First-principles data

| formula | space group | theory | remark | magnetic moment per formula unit [μB] |
|---|---|---|---|---|
| orthorhombic Ag1 Au1 Ba2 Bi2 | Pmmn | r2SCAN meta-GGA | - | 0.00 |
| tetragonal Ga3 Mn5 | I4/mcm | r2SCAN meta-GGA | another spin order may be lower | 17.97 |
| Cs2AgNbS4 | Fddd | r²SCAN+rVV10 | - | 0.00 |
| hexagonal Be2 Li1 U6 | P6/mmm | r2SCAN meta-GGA | - | 0.00 |
| monoclinic As3 Mg2 P1 Si2 | C2 | HSEsol | - | 0.00 |
| tetragonal Ag2 Ge1 Hg1 Se4 | I-4 | r²SCAN+rVV10 | - | 0.00 |
| hexagonal Er5 Pt3 | P6_3/mcm | r2SCAN meta-GGA | 4f moments left out | 0.00 |
| NiIrZn2 | Fm-3m | r2SCAN meta-GGA | - | 0.00 |
| OsS2 | Pnnm | r2SCAN meta-GGA | - | 0.00 |
| hexagonal Ac1 Cs1 S2 | P6_3/mmc | r2SCAN meta-GGA | - | 0.00 |
| monoclinic Be1 Ca1 O4 Si1 | Cc | r2SCAN meta-GGA | - | 0.00 |
| tetragonal Mg1 Ru5 V4 | P4/mmm | r2SCAN meta-GGA | the magnetic order is undecided | 1.47 |